Calculated properties

1. H5I2N in Imm2: LDA unit cell volume 282.1 Å³, number of atoms in the cell 16, volume per atom 17.63 Å³
2. MgSiF6 in Fm-3m: optB88-vdW volume of the conventional unit cell (Z = 4) 409.1 Å³
3. PPbPd5 in P4/mmm: PET-OMAD-S (machine-learned potential) unit cell volume (7 atoms) 110.1 Å³
4. Tm3Pt in Pm-3m: PBE volume of the unit cell (Z = 1) 95.48 Å³, volume per atom 23.87 Å³
5. O3Sc2 in Pbcn: r2SCAN volume of the conventional unit cell 225.8 Å³, number of formula units Z 4, volume per atom 11.29 Å³
6. Ag4Cd2InPd in R-3m: PBE unit cell volume (hexagonal axes) 453.8 Å³, number of formula units Z 3
7. Sr2IrSi3 in Fmmm: r2SCAN volume of the unit cell 1115 Å³, number of atoms in the cell 48
8. Bi4Nd5Te in I4/m: r²SCAN+rVV10 volume of the conventional unit cell (20 atoms) 669.4 Å³
9. MnS2Zn in I-42d: r2SCAN unit-cell volume (Z = 4) 327.2 Å³
10. Fe2MnNi2Pt in P4mm: PET-OMat-S (machine-learned potential) (remark: not the ground state) unit cell volume 74.97 Å³, number of atoms in the cell 6
11. Nb3Zn2 in I4/mmm: optB88-vdW conventional cell volume (10 atoms) 171.1 Å³, volume per atom 17.11 Å³
12. CH7N7O4 in Pc: r²SCAN+D3(BJ) conventional cell volume (38 atoms) 339.4 Å³